Calculations on Pd4GeSi3 (space group Pm) with LDA yield a unit cell volume of 117.0 Å³ and a number of formula units Z of 1.
Calculations on Zr2PdAs3 (space group No. 115) with PET-OMat-S (machine-learned potential) yield a unit cell volume of 115.2 Å³ and a number of atoms in the cell of 6.
Calculations on ordered Cd0.8Mg0.2Te (space group No. 119) with PET-OMAD-S (machine-learned potential) yield a unit cell volume of 681.4 Å³ and a number of atoms in the cell of 20.
With PET-OMAD-S (machine-learned potential), we obtain for ordered Sn0.25Si0.75 (space group No. 156) a unit cell volume (4 atoms) of 92.99 Å³.
With r²SCAN, we obtain for K4BaSrO4 (space group No. 164) a unit cell volume of 206.6 Å³ and a number of formula units Z of 1.
With EAM (force field), we obtain for PtAg5 (space group No. 189) a unit cell volume (Z = 1) of 98.01 Å³ and a volume per atom of 16.34 Å³.
With PBE+U, we obtain for Cs2VGe3O9 (space group P63/m) a unit cell volume of 482.4 Å³ and a number of atoms in the cell of 30.
With r²SCAN, we obtain for TiFeCoZn (space group No. 47) a unit cell volume of 50.68 Å³ and a number of atoms in the cell of 4.
With r²SCAN, we obtain for B2 MgAg a unit cell volume (2 atoms) of 36.09 Å³.
Calculations on D03 Fe3Ga with r²SCAN yield a unit cell volume (Z = 4) of 194.8 Å³.
With PBEsol, we obtain for TiTa3Si2 (space group Fmm2) a unit cell volume (24 atoms) of 374.9 Å³ and a volume per atom of 15.62 Å³.
With PBEsol, we obtain for ordered In0.5Ga0.5P0.5Sb0.5 (space group No. 25) a unit cell volume (8 atoms) of 214.3 Å³.